DFT results

La2NiCu2 (C2/m, monoclinic), (20-1) surface plane by RPBE => ΔE_ads of undissociated N2 at the RPBE level -0.50 eV